Computed values

Calculations on Bi₃CuLa₅ in No. 193 with r2SCAN (remark: the magnetic order is undecided) yield a total magnetic moment per formula unit of 2.71 μB.